Simulation summary

Formula & Symmetry & Functional & Result \\
\hline
ordered Mg$_{0.5}$Zn$_{0.5}$S$_{0.5}$Te$_{0.25}$Se$_{0.25}$ & Pm & PBEsol & conventional cell volume (8 atoms) 191.0 Å³ \\
GaAl4P2As3 & Imm2 & PET-OMat-S (machine-learned potential) & conventional cell volume 449.0 Å³; number of formula units Z 2 \\